According to r2SCAN meta-GGA, W$_{2}$FeB$_{2}$ (space group P4/mbm, No. 127) (remark: other calculations of this phase find no net moment) has a net magnetic moment per formula unit of 2.43 μB.
At the HSE06 hybrid DFT level, Sc$_{2}$BiFeO$_{6}$ (space group Cm, No. 8) (remark: another spin order may be lower) shows a net magnetic moment per formula unit of 5.0 μB.
According to r2SCAN meta-GGA, AlHf$_{3}$N$_{2}$ (space group P6$_{3}$/mmc, No. 194) has a net magnetic moment per formula unit of 0.00 μB.
At the r²SCAN+U level, LiAgVO$_{4}$ (space group Imma, No. 74) (remark: the magnetic order is undecided) shows a net magnetic moment per formula unit of 1.00 μB.
According to r2SCAN meta-GGA, CaLa$_{5}$ (space group C2/m, No. 12) has a net magnetic moment per formula unit of 0.00 μB.
At the DFT-LDA level, MnGaSe$_{2}$Br (space group P2/m, No. 10) (remark: not the ground state) shows a net magnetic moment per formula unit of 4.69 μB.
According to r2SCAN meta-GGA, LaFeCuAl$_{5}$ (space group Imm2, No. 44) has a net magnetic moment per formula unit of 0.00 μB.
At the HSE06+D3 level, Ca(AsF$_{6}$)$_{2}$ (space group P$\bar{4}$m2, No. 115) shows a net magnetic moment per formula unit of 0.00 μB.
According to WC, spinel Mn$_{2}$TiO$_{4}$ (space group Fd$\bar{3}$m, No. 227) (remark: not the ground state) has a net magnetic moment per formula unit of 9.98 μB.
At the r2SCAN meta-GGA level, Ba$_{2}$RuOsO$_{6}$ (space group R$\bar{3}$m, No. 166) shows a net magnetic moment per formula unit of 0.00 μB.
According to r2SCAN meta-GGA, GdRhPd$_{5}$Bi (space group P4/mmm, No. 123) has a net magnetic moment per formula unit of 0.00 μB.
At the r2SCAN meta-GGA level, Pt$_{3}$Ni$_{2}$Al (space group Cmmm, No. 65) (remark: another spin order may be lower) shows a net magnetic moment per formula unit of 2.14 μB.